According to DFT-r2SCAN, Y2Ni6Ga (C2/m) has a unscreened plasma energy of free electrons of 2.98 eV, a least unscreened plasma energy over polarisations of 2.62 eV, a lowest plasmon of 13.25 eV, a plasmonic quality −ε1/ε2 at 633 nm of 0.23, a sunlight absorbed by an opaque piece of 39 % and a daylight through a 10 nm film of 26 %.
According to DFT-HSE06, the (0 1 0) facet of alpha-Y2Si2O7 (O (out of 3 O) termination above O, 2 O (out of 3 O) and Si, from the bulk band edges) has a surface ionization energy of 8.4 eV.
According to DFT-r2SCAN, Sc2Mg2Ru (I4/mmm) has a volume of 21 Å³/atom.
At the r2SCAN+U level, AcCoOsO6 (P312) shows a net moment of 0.2 μB/atom.
According to SevenNet-l3i5 (machine-learned potential), Sc2CAs (P6_3/mmc) has a volume of 16 Å³/atom.
At the DFT-PBEsol level, ZrAl2 (P6_222) shows a lowest optical phonon at the zone centre (negative if imaginary) of -71.84 cm⁻¹.
According to DFT-r2SCAN, YCuAu4Ga2 (R-3m) has an electrons per atom (filled shells, Ga 4s) of 1.4, a band centre from the Fermi level (filled shells, Ga 4s) of -6.76 eV, an electrons per atom (filled shells, Ga 4p) of 2.5 and a band centre from the Fermi level (filled shells, Ga 4p) of -3.80 eV.
At the DFT-r2SCAN level, Rh2AuZn3 (Cmmm) shows a states at the Fermi level per eV per atom of its element (Rh 4d) of 0.27, a states at the Fermi level per eV per atom of its element (Au 5d) of 0.022 and a states at the Fermi level per eV per atom of its element (Zn 3d) of 0.008.
At the DFT-r2SCAN level, Pb5Zr3Ti2O15 (Cmm2) shows a field gradient Vzz (Ti) of 1.97 ×10²¹ V/m², a field gradient's asymmetry (Ti) of 0.25, a quadrupole coupling size (Ti) of 11.8 MHz and a highest NQR line (Ti) of 2.51 MHz.
At the GAM level, BiAlF6 (R-3) shows a mean electron mass of 0.96 m_e.
At the r2SCAN+rVV10 level, La2YScSe6 (P2_1/c) shows a field gradient Vzz (La) of -9.66 ×10²¹ V/m², a field gradient's asymmetry (La) of 0.33, a quadrupole coupling size (La) of 48.1 MHz, a highest NQR line (La) of 10.2 MHz, a field gradient Vzz (Y) of 2.63 ×10²¹ V/m² and a field gradient's asymmetry (Y) of 0.55.
According to DFT-r2SCAN, Ca5YIn6 (Immm) has an electrons per atom (filled shells, Y 4d) of 2.1, a band centre from the Fermi level (filled shells, Y 4d) of -2.02 eV, an electrons per atom (filled shells, In 5s) of 1.5, a band centre from the Fermi level (filled shells, In 5s) of -5.41 eV, an electrons per atom (filled shells, In 5p) of 2.6 and a band centre from the Fermi level (filled shells, In 5p) of -1.71 eV.
According to DFT-r2SCAN, BaPd6TiSe2S6 (R-3) (remark: the magnetic order is undecided) has a net moment of 0.0 μB/atom.
At the r2SCAN+U level, CaMn3Ga4O12 (Im-3) (remark: metallic, and in good metals electrons carry most of the heat) shows a bulk over shear modulus of 2.31, a longitudinal sound speed of 7.61 km/s, a transverse sound speed of 3.99 km/s, a mean sound speed of 4.46 km/s, a Debye temperature of 616 K and a minimum lattice thermal conductivity of 1.9 W/(m K).
According to HSE06 + spin-orbit coupling, electrons in MoAlB MAB phase (Cmcm) has a highest power factor over relaxation time (300 K) of 2.7 ×10¹⁰ W/(m K² s), a highest power factor over relaxation time (600 K) of 6.1 ×10¹⁰ W/(m K² s) and a highest power factor over relaxation time (900 K) of 7.3 ×10¹⁰ W/(m K² s).
At the DFT-HSE06 level, RbPbAsCl6 (P312) shows a calculated band gap of 4.0 eV.
At the r2SCAN+rVV10 level, the cubic RbF(100)/cubic BP(100) interface shows a work of separation of 0.18 J/m² and a shortest distance across of 2.96 Å.
According to DFT-r2SCAN, HfAuZn (P6_3/mmc) has an interband ε2 (3 eV) of 14 and an interband ε2 (5 eV) of 5.4.
At the DFT-PBEsol level, Sc4Se (Cmce) shows a density of states within about 0.2 eV of the Fermi level of 1.433 states/eV per atom.
According to r2SCAN+rVV10, RbK2Cu2Cl7 (I4/mmm) has a volume of 24 Å³/atom.
According to DFT-r2SCAN, SrNb2O6 (C2/m) (300 K) has a lattice thermal conductivity (a) of 5.0 W/(m K), a lattice thermal conductivity (b) of 8.8 W/(m K) and a lattice thermal conductivity (c) of 3.9 W/(m K).
At the r2SCAN+U level, 2H-AgFeO2 (P63/mmc) shows a rms displacement at 298 K (Ag, c) of 0.069 Å, a rms displacement at 298 K (Ag, perpendicular to c) of 0.105 Å, a rms displacement at 298 K (Fe, c) of 0.082 Å, a rms displacement at 298 K (Fe, perpendicular to c) of 0.068 Å, a rms displacement at 298 K (O, c) of 0.073 Å and a rms displacement at 298 K (O, perpendicular to c) of 0.079 Å.
At the WC level, Pt3In (I4/mmm) (uniaxially strained by +1.6% along [110]) shows a density of states within about 0.2 eV of the Fermi level of 0.899 states/eV per atom and a mean Fermi velocity of 3.261 10⁵ m/s.
According to r2SCAN+rVV10, the rhombohedral Bi3Se4(0001)/tetragonal TeO2(101) interface (remark: this method failed a lab check: work of separation) has a work of separation of 0.214 J/m².
According to DFT-r2SCAN, ZrIrPtZn (I-4m2) has a nearest neighbours (Ir–Zn) of 2.78 Å, a nearest neighbours (Zr–Ir) of 2.78 Å and a nearest neighbours (Zr–Pt) of 2.78 Å.
At the r2SCAN+U level, KPbCeBr6 (P-31c) shows a net moment of 0.1 μB/atom.
At the DFT-r2SCAN level, TaFeRh6 (P4/mmm) shows a shear modulus of 142 GPa, a Young's modulus of 362 GPa, a Poisson ratio of 0.27, a density of 12.7 g/cm³, a hydrostatic bulk modulus of 265 GPa and a universal anisotropy index of 0.53.
According to DFT-r2SCAN, Ca2Mg6In3 (P-62m) has a unscreened plasma energy of free electrons of 3.93 eV, a least unscreened plasma energy over polarisations of 3.29 eV, a lowest plasmon of 10.88 eV, a plasmonic quality −ε1/ε2 at 633 nm of 0.65, a sunlight absorbed by an opaque piece of 30 % and a daylight through a 10 nm film of 26 %.
According to DFT-r2SCAN, Mn3C2 (Pnma) has a nearest neighbours (Mn–C) of 2.01 Å.
At the r2SCAN+rVV10 level, the (2 0 -1) facet of GeSiH3 (C2/m) shows a surface ionization energy of 5.6 eV.
According to DFT-HSE06, Ga(Si)-Ga(Si) in 4H-SiC (remark: another spin is within 0.1 eV) has a net spin moment (charge 0) of 0 μB.
At the r2SCAN+rVV10 level, ZrIrAs (Pnma) shows a shear modulus of 93 GPa and a Young's modulus of 243 GPa.